crystal, space group, functional, remark, result
ordered In0.25Al0.75P0.75As0.25, Amm2, AM05, -, volume of the conventional unit cell (16 atoms) 360.9 Å³; volume per atom 22.56 Å³
CrRh2, C2/m, MACE-MPA-0 (machine-learned potential), -, cell volume (Z = 2) 80.85 Å³
CsSn, Cmcm, PET-OMAD-S (machine-learned potential), -, unit cell volume (8 atoms) 370.8 Å³; volume per atom 46.35 Å³
ordered Al0.25In0.75Sb, P-43m, PBEsol, -, unit-cell volume 265.4 Å³; number of atoms in the cell 8
trigonal Te, P3221, SevenNet-0 (machine-learned potential), doubtful: it relaxed to a cell whose proportions differ from the given one's by over 8%, cell volume V (3 atoms) 98.20 Å³; volume per atom 32.73 Å³
YAgO2, R-3m, r²SCAN, -, unit cell volume (hexagonal axes) 170.8 Å³; number of atoms in the cell 12
PbSnTe2, P4/mmm, TPSS, -, conventional cell volume (4 atoms) 135.2 Å³; volume per atom 33.81 Å³
Sn3Be3Se4Te2, P3m1, PET-MAD-S 1.6 (machine-learned potential), -, unit cell volume 343.6 Å³; number of atoms in the cell 12
Zn5S2Se2Te, Imm2, SevenNet-l3i5 (machine-learned potential), -, volume of the conventional unit cell 466.7 Å³; number of formula units Z 2
ordered Cs0.5Rb0.5Sc2Hf3N6, Pmma, r²SCAN, -, unit-cell volume 628.8 Å³; number of atoms in the cell 48
ordered Mg0.5Hg0.5Se0.5Te0.5, R3m, SevenNet-0 (machine-learned potential), -, unit-cell volume (hexagonal axes) 381.5 Å³; number of atoms in the cell 12
Co2FeSi, Fm-3m, MACE-MPA-0 (machine-learned potential), -, cell volume 177.0 Å³; number of atoms in the cell 16
WO3, Pnma, r²SCAN, -, cell volume V (Z = 4) 208.6 Å³
garnet-type Sr3Sc2Ge3O12, -, r²SCAN, -, unit cell volume (Z = 8) 2102 Å³; volume per atom 13.14 Å³
W7Mo, C2/m, GFN1-xTB (tight binding), -, unit cell volume 275.3 Å³; number of formula units Z 2
PdZnF6, R-3, r²SCAN, -, "conventional cell volume (hexagonal axes, Z = 3) 290.0 Å³"
CsRb4CuSb2, R-3m, HSE06, -, "unit cell volume (hexagonal axes, 24 atoms) 994.9 Å³"
HfZrC2, P-6m2, MACE-MPA-0 (machine-learned potential), -, unit cell volume 51.33 Å³; number of formula units Z 1; volume per atom 12.83 Å³
Ca4BiTe2Br, Cmme, HSE06, -, unit cell volume 1039 Å³; number of atoms in the cell 32
YGa2, P6/mmm, r2SCAN0, -, unit cell volume (3 atoms) 62.49 Å³; volume per atom 20.83 Å³
Zn2Al, Fm-3m, vdW-DF3-opt2, -, unit cell volume 212.5 Å³; number of formula units Z 4; volume per atom 17.71 Å³
TaNbAs4, Cm, r²SCAN, -, unit-cell volume 217.7 Å³; number of formula units Z 2
SrHI, P4/nmm, vdW-DF3-opt2, -, unit cell volume 151.5 Å³; number of formula units Z 2
ZrGeO4, Cmmm, r²SCAN, -, unit cell volume (Z = 2) 133.1 Å³
perovskite Ti3AlC, -, WC, -, unit cell volume (Z = 1) 71.66 Å³
TiSO4, Fmm2, r2SCAN+U+rVV10, -, unit cell volume (288 atoms) 4602 Å³
CaAuH, P4/nmm, r²SCAN, -, cell volume V (Z = 2) 103.8 Å³
RbBeSb, P-6m2, LDA, -, unit cell volume (Z = 1) 82.71 Å³; volume per atom 27.57 Å³
AgRuNi2C, P4/mmm, AM05, -, unit cell volume 57.90 Å³; number of formula units Z 1
ordered Cs0.5Rb0.25K0.25CdP, C2/m, r²SCAN, -, cell volume (24 atoms) 741.8 Å³
Pb2SSe, P4/nmm, PET-MAD-S 1.6 (machine-learned potential), -, cell volume V 225.3 Å³; number of formula units Z 2; volume per atom 28.16 Å³
Sn2SiGe5, Ima2, PET-OMat-S (machine-learned potential), -, unit cell volume 846.9 Å³; number of atoms in the cell 32